Computed values

orthorhombic Au3V12Ge (Pmmm) | r²SCAN | bare plasma frequency ωpl 1.50 eV | rms Fermi velocity ⟨v_F²⟩^(1/2) 1.19 ×10⁵ m/s | ρλ 29.3 ×10⁻¹⁶ Ω m² | minimum plasma frequency 1.25 eV | ωp,max 1.64 eV | resistivity–mean free path product along the best axis 26.0 ×10⁻¹⁶ Ω m²
orthorhombic MoZnTlF6 (Imma) | r2SCAN+U | CBM effective mass 1.70 m_0
hexagonal Hf3Ta3GeSi2 (P-62m) | PET-OMat-S (machine-learned potential) | mean atomic volume 17.9 Å^3/atom
monoclinic Ir4La4Ge3 (C2/c) | r²SCAN | La-5d N(EF) per eV per La atom 0.32 | La-4f N(EF) per eV per La atom 0.049 | Ir-5d N(EF) per eV per Ir atom 0.21 | Ge-4s N(EF) per eV per Ge atom 0.018 | Ge-4p N(EF) per eV per Ge atom 0.20
Ni3Ge2 (Pmma) | r²SCAN | bare plasma frequency ωpl 4.07 eV | rms Fermi velocity ⟨v_F²⟩^(1/2) 3.91 ×10⁵ m/s | ρλ 13.1 ×10⁻¹⁶ Ω m² | minimum plasma frequency 2.82 eV | ωp,max 5.16 eV | resistivity–mean free path product along the best axis 9.07 ×10⁻¹⁶ Ω m²
orthorhombic GaIn2MnTi4 (Pmmm) | r²SCAN | D_calc 6.46 g/cm^3 | decomposition energy ΔEd (compound minus competing phases) 56 meV/atom | energy of cohesion 3.98 eV/atom | D(EF) 0.71 per eV per atom
monoclinic V2Mg2CuO8(1 0 -1) surface (P2_1/c), outermost layer O, subsurface O and O | r²SCAN | unoccupied surface-state position below the conduction band edge 0.24 eV | azimuthally averaged tensile surface stress 0.8 N/m
monoclinic Zn5Pd2 (C2/c) | r²SCAN | ρλ along the worst axis 13.5 ×10⁻¹⁶ Ω m²
tetragonal Zn4ScLa3 (P4/mmm) | r²SCAN | wavelength of the reflectance dip 550 nm | reflectance at the dip minimum 58 %
tetragonal AlPa3 (I4/mmm) | r²SCAN | calculated band-gap energy 0.00 eV
monoclinic SiAs (C2/m) | r2SCAN+rVV10 | CBM effective mass 0.40 m_0
monoclinic Zn2IrRh (Cm) | r²SCAN | average Rh Bader charge -0.37 e | average Ir Bader charge -0.64 e | average Zn Bader charge 0.50 e
L12 Al3Y(1 1 1) surface | r²SCAN | work function Φ 4.11 eV
orthorhombic YGe2(1 1 0) surface (Cmmm), outermost layer Ge, subsurface Ge and Ge | r²SCAN | work function Φ 4.91 eV
A15 Mo3Ge | HSE | mean atomic volume 14.8 Å^3/atom
hexagonal WSe2 (P-6m2), -1.5% (0001) biaxial strain | HSE06+D3 | relative change in the (0001) interplanar spacing 0.513 %
cubic Cs2SiH6 (Fm-3m), neutral Si vacancy (VSi), 36-atom supercell | HISS | calculated largest spacing between adjacent energy levels near the Fermi level 3.075 eV | calculated occupied-unoccupied gap 3.075 eV
monoclinic In2Ni4Y2Ca (C2/m) | r²SCAN | electric field gradient Vzz at Ca -2.78 ×10²¹ V/m² | EFG asymmetry (Ca) 0.17 | Ca quadrupolar coupling constant CQ (absolute value) 2.74 MHz | maximum calcium nuclear quadrupole resonance (NQR) frequency 0.585 MHz | electric field gradient Vzz at Y -4.73 ×10²¹ V/m² | EFG asymmetry (Y) 0.92
monoclinic Mn6MgO12 (Cc) | r2SCAN+U | E_form -2.01 eV/atom
ScWN3 (R3c) | r²SCAN | electric field gradient Vzz at Sc 2.03 ×10²¹ V/m² | EFG asymmetry (Sc) 0.00 | Sc quadrupolar coupling constant CQ (absolute value) 10.8 MHz | maximum scandium nuclear quadrupole resonance (NQR) frequency 2.31 MHz | electric field gradient Vzz at W 15.0 ×10²¹ V/m² | EFG asymmetry (W) 0.00
trigonal V2O2CN2 (P-3m1) | r²SCAN | electric field gradient Vzz at V 3.29 ×10²¹ V/m² | EFG asymmetry (V) 0.00 | V quadrupolar coupling constant CQ (absolute value) 4.14 MHz | maximum vanadium nuclear quadrupole resonance (NQR) frequency 0.886 MHz | electric field gradient Vzz at C -3.96 ×10²¹ V/m² | EFG asymmetry (C) 0.00
monoclinic Au11CuCa (C2/m) | r²SCAN | shortest Cu–Au bond length 2.63 Å | nearest-neighbour spacing d(Au–Au) 2.75 Å | shortest Ca–Au bond length 3.20 Å
orthorhombic Sr3SiO (Imma), n-type conduction | HSE06 + spin-orbit coupling | thermopower S with 1e+18 carriers/cm³ at 300 K -366 uV/K | thermopower S with 1e+19 carriers/cm³ at 300 K -184 uV/K | thermopower S with 1e+20 carriers/cm³ at 300 K -62 uV/K
Sc2Ni2Zn (Immm) | r²SCAN | imaginary part of the dielectric constant due to interband transitions at 3 eV 15 | imaginary part of the dielectric constant due to interband transitions at 5 eV 6.5